## Hf2MoZn2 [Cmmm]
r²SCAN results
elastic constant (C11): 203 GPa
elastic constant (C12): 112 GPa
elastic constant (C13): 117 GPa
elastic constant (C22): 177 GPa
elastic constant (C23): 81.3 GPa
elastic constant (C33): 178 GPa